DFT results

La4SiTe3(100) surface [No. 221]
functional: RPBE
energy of nitrogen adsorption with the revised Perdew–Burke–Ernzerhof (RPBE) functional: -0.91 eV

Mo3As [No. 223], slab: large
functional: RPBE
energy of nitrogen adsorption with the revised Perdew–Burke–Ernzerhof (RPBE) functional: -0.70 eV
DFT-RPBE ΔΔE_ads(N − O): 0.21 eV

La12AlGe8Si3(001) surface [No. 38]
functional: RPBE
energy of nitrogen adsorption with the revised Perdew–Burke–Ernzerhof (RPBE) functional: -1.14 eV

Mg3ZnN(100) surface [No. 221]
functional: RPBE
energy of nitrogen adsorption with the revised Perdew–Burke–Ernzerhof (RPBE) functional: -0.41 eV